First-principles data

[r2SCAN+rVV10 with HSE06 band edges] SnO2 (100) (P42/mnm) covered by Co (10-11) (P63/mmc) (remark: this method failed a lab check: a barrier's change between two metals on one substrate): electron barrier = -0.261 eV, hole barrier = 3.11 eV